First-principles data

Calculations on Hf$_3$N in P6$_3$22 with the Boltzmann equation for a metal (r2SCAN, scaled by Ziman's formula, with PBEsol's spin-orbit correction) yield a phonon-limited resistivity at 77 K from the Ziman formula (r2SCAN, including any spin-orbit correction) of 13.21 uOhm cm.
Calculations on InSnSb in P3m1 with the Boltzmann equation for a metal (r2SCAN, scaled by Ziman's formula, with PBEsol's spin-orbit correction) yield a phonon-limited resistivity at 77 K from the Ziman formula (r2SCAN, including any spin-orbit correction) of 4.60 uOhm cm.
Calculations on B2 MgTl in Pm$\bar{3}$m with the Boltzmann equation for a metal (r2SCAN, scaled by Ziman's formula, with PBEsol's spin-orbit correction) yield a phonon-limited resistivity at 77 K from the Ziman formula (r2SCAN, including any spin-orbit correction) of 2.78 uOhm cm.
Calculations on Cs$_2$Au$_3$Zn$_3$ in R$\bar{3}$m (spin-orbit: if heavy) with the Boltzmann equation for a metal (r2SCAN, scaled by Ziman's formula, with PBEsol's spin-orbit correction) yield a phonon-limited resistivity at 77 K from the Ziman formula (r2SCAN, including any spin-orbit correction) of 8.17 uOhm cm.
With the Boltzmann equation for a metal (r2SCAN, scaled by Ziman's formula, with PBEsol's spin-orbit correction), we obtain for WMoC$_2$ in Pmm2 a phonon-limited resistivity at 77 K from the Ziman formula (r2SCAN, including any spin-orbit correction) of 0.63 uOhm cm.
With the Boltzmann equation for a metal (r2SCAN, scaled by Ziman's formula, with PBEsol's spin-orbit correction), we obtain for VW in Cmmm a phonon-limited resistivity at 77 K from the Ziman formula (r2SCAN, including any spin-orbit correction) of 0.98 uOhm cm.